DFT results

intermetallic Sc<sub>2</sub>Co<sub>3</sub>Cu (R-3m) by DFT-r2SCAN → plasma energy ħω_p 3.75 eV, rms Fermi velocity ⟨v_F²⟩^(1/2) 3.71 ×10⁵ m/s, electrical resistivity times electron MFP 13.9 ×10⁻¹⁶ Ω m², lowest Drude plasma frequency 3.72 eV, maximum plasma energy ħω_p 3.79 eV, electrical resistivity times electron mean free path (ρ·λ) for transport along the best axis 13.7 ×10⁻¹⁶ Ω m²
tavorite-type lithium nickel fluorosulfate, absolute temperature 300 K by r2SCAN+U → lattice thermal conductivity (k<sub>L</sub>) 3.2 W m⁻¹ K⁻¹, isotopically pure lattice thermal conductivity 3.2 W m⁻¹ K⁻¹, phonon thermal conductivity for a grain size of 100 nm 2.6 W m⁻¹ K⁻¹, lattice thermal diffusivity α<sub>L</sub> 1.2 mm²/s, isochoric volumetric heat capacity 2.63 MJ/(m³ K), heat-capacity-weighted relative anharmonic linewidth (% of phonon frequency) 3.6
intermetallic Mn<sub>2</sub>Pt<sub>5</sub>Sn (Pbam) by DFT-r2SCAN → Mn spin moment magnitude (with SOC) 4.16 Bohr magnetons
Ba<sub>2</sub>Mg<sub>2</sub>As<sub>3</sub> (barium magnesium arsenide) (C2/m) by r2SCAN+rVV10 → mean Bader atomic volume of barium 28.1 Å³, mean Bader atomic volume of magnesium 7.3 Å³, mean Bader atomic volume of arsenic 42.6 Å³
Mg<sub>2</sub>CdZnO<sub>4</sub> (magnesium cadmium zinc oxide) (Cm), neutral missing O atom (VO) (next to 2 Cd, 1 Mg and 1 Zn), 32-atom host supercell by DFT-r2SCAN → average outward displacement of the defect's nearest neighbors -0.116 angstrom, largest displacement of a host atom 0.346 angstrom
Cl1 Co1 Se1 (C2/m) by r2SCAN+rVV10 → formation energy per atom -0.65 eV atom⁻¹
intermetallic PrMgPt (P-62m) by DFT-r2SCAN → vibrational Helmholtz free energy at 50 K 23 meV per atom, vibrational Helmholtz free energy at 100 K 16 meV per atom, vibrational Helmholtz free energy at 200 K -10 meV per atom, vibrational Helmholtz free energy at 298 K -47 meV per atom, vibrational Helmholtz free energy at 600 K -206 meV per atom, vibrational Helmholtz free energy at 1000 K -476 meV per atom
MgTa<sub>2</sub>O<sub>6</sub> (101) with a ZnPtF<sub>6</sub> (01-12) overlayer by r2SCAN+rVV10 → work of separation W<sub>sep</sub> 0.975 J m-2, minimum distance across the interface d<sub>min</sub> 1.90 angstrom, interface dipole potential 1.44 eV
ReGaSi (rhenium gallium silicide) (P4/nmm), absolute temperature 600 K by DFT-r2SCAN → lattice contribution to the thermal conductivity along a within one grain of size 100 nm 6.3 W m⁻¹ K⁻¹, grain-interior phonon thermal conductivity parallel to b at 100 nm grain size 6.3 W m⁻¹ K⁻¹, κ<sub>L</sub> along c in a single 100 nm grain 3.8 W m⁻¹ K⁻¹
BaMg<sub>3</sub>TiN<sub>4</sub> (barium magnesium titanium nitride) (Cm) by DFT-r2SCAN → hole effective mass perpendicular to the bc plane 1.1 mₑ, hole effective mass along b 2.0 mₑ, effective mass of holes in the c direction 3.5 mₑ
Ge2 Hf3 P1 (Immm) by DFT-r2SCAN → minimum Hf–P interatomic distance 2.63 angstrom, minimum Hf–Ge interatomic distance 2.68 angstrom
intermetallic Sc<sub>5</sub>Rh<sub>4</sub>Al (P4/mmm) by DFT-r2SCAN → hyperbolic window width 0.00 eV, interband ε<sub>2</sub> averaged over 800–2500 nm 42